MoF4 (Fmmm) / r²SCAN+U+rVV10 / antiferromagnetic ordering temperature 62 K / TMF 161 K / paramagnetic Curie–Weiss temperature -209 K / spin wave (SW) bandwidth WSW 42 meV / speed of the fastest magnons 18 km/s
Rb5US6 (C2/m) / r²SCAN+rVV10 / m(U) -0.20 Bohr magnetons
Zn2ScAl3O8 (#166) / hybrid DFT (HSE06) / softest optical mode frequency at q = 0 (negative if unstable) 172.1 1/cm
YAu2Si2 (#139) / PBEsol with the coupling to phonons / electronic specific heat coefficient γ 4.14 mJ/(mol K²)
CaBi2O4 (#15), Bi_Ca, 8f (0.21, 0.21, 0.34), growth conditions giving the lowest defect formation energy / r²SCAN with HSE06 band edges (remark: further charges may be stable) / E_f(q = +1, EF = E_VBM) -2.31 eV
IrRh3 (#139), (1 0 0) surface plane, 3.8 Å thick / DFT (PBEsol) / electron work function 5.31 eV
Ba2IrGa2 (R-3m) / r²SCAN+rVV10 / formation enthalpy -0.46 eV per atom
ZrVF6 (Fm-3m) / r²SCAN+U and HSE06 / wavenumber of the most intense infrared band 518 1/cm / band strength A of the most intense IR absorption 2607 km/mol / IR intensity summed over all modes 3035 km/mol / highest polar LO phonon frequency 652 1/cm
LaOsGe3 (I4mm) / DFT (r2SCAN) / temperature coefficient of resistance (TCR) at room temperature 0.36 % per K / resistivity ρ at T = 77 K 5.6 μΩ·cm / resistivity of a 8 nm nanowire along the most favorable of the three axes at room temperature 35 μΩ·cm / current-weighted carrier mean free path ℓ (300 K) 6.6 nm / τ_Drude (300 K) 11 fs / electronic thermal conductivity LσT at room temperature (Wiedemann–Franz) 22 W m⁻¹ K⁻¹
As3Se4 (#12), (1 1 -2) surface plane / r²SCAN+rVV10 / electron work function 4.66 eV
Ta2NbMn (P4/mmm) / DFT (r2SCAN) / ε2^inter(3 eV) 22 / ε2^inter(5 eV) 14
Ta4BTe4 (#55) / rev-vdW-DF2 / ρ_calc 9.33 g cm⁻³ / decomposition energy (negative if stable) 16 meV per atom / total DOS at the Fermi energy 0.46 per eV per atom
KFe2I8 (#12) / r²SCAN+U+rVV10 / average volume of potassium atoms by Bader partitioning 23.3 Å3 / average volume of iron atoms by Bader partitioning 14.2 Å3 / average volume of iodine atoms by Bader partitioning 52.8 Å3
In4Se3 (#166), in the In4Te3 lattice / DFT (PBEsol) / density of electronic states g(E) within roughly 0.2 eV on either side of the Fermi level 0.459 states/eV per atom
amorphous 53.7Ta2O5–31.5Bi2O3–14.8TiO2 (mol%) / r²SCAN+rVV10 (remark: a learned potential made the glass) / volumetric mass density 7.711 g cm⁻³ / Young modulus 71.9 GPa / cation coordination number (mean) 5.71 / mean bond length ⟨d⟩ 2.081 Å / ΔE_form -2.60 eV per atom
Ba2SrTlO (#123) / MACE-MPA-0 (machine-learned potential) / bulk modulus B0 35 GPa
orthorhombic AgAlO2, (1 1 0) surface plane / DFT (r2SCAN) / surface formation energy 1.16 J m⁻²
PbMnCl6 (C2/c) / r²SCAN+U+rVV10 / μ0M 0.18 T
TaVF6 (R-3m) / r²SCAN+U / E_hull 82 meV per atom / ρ_calc 4.37 g cm⁻³ / ΔEf with SOC -3.164 eV per atom
ZnSnAsP (#24), Al_Zn / r²SCAN with HSE06 band edges / (+/0) donor level below the conduction band 0.01 eV
Mg3Pd12Pt (#123) / DFT (r2SCAN) / plasma frequency 4.43 eV / Fermi velocity vF (rms) 3.07 ×10⁵ m/s / ρ0 × λ 9.90 ×10⁻¹⁶ Ω m² / lowest free-carrier plasma energy 3.70 eV / max. plasma freq. 4.75 eV / ρ × λ (best axis) 9.02 ×10⁻¹⁶ Ω m²
Sr2BiRhO6 (#12) / DFT (r2SCAN) / ratio of bulk modulus to shear modulus 3.61 / longitudinal wave speed cL 5.15 km/s / transverse sound velocity 2.32 km/s / Debye-averaged speed of sound 2.61 km/s / TD 327 K / lower limit of lattice thermal conductivity 0.96 W m⁻¹ K⁻¹
Nb6Mo5Fe (#71) / DFT (r2SCAN) (remark: metallic, and in good metals electrons carry most of the heat) / ratio of bulk modulus to shear modulus 2.74 / longitudinal wave speed cL 5.81 km/s / transverse sound velocity 2.88 km/s / Debye-averaged speed of sound 3.23 km/s / TD 379 K / lower limit of lattice thermal conductivity 1.0 W m⁻¹ K⁻¹
KLaTe2(0001) [R-3m]/La4Ti3O12(0001) [R-3] junction / r²SCAN+rVV10 with HSE06 band edges / VBM of KLaTe2 relative to La4Ti3O12 2.30 eV / CBM of KLaTe2 relative to La4Ti3O12 -0.239 eV